Calculated properties

Crystal; Space group; Theory; Lowest optical phonon at the zone centre (negative if imaginary) [cm⁻¹]
BaMgPd2In2; P-3m1, No. 164; HSE06; 59.56
TiVGe; I4/mmm, No. 139; MACE-MPA-0 (machine-learned potential); 128.0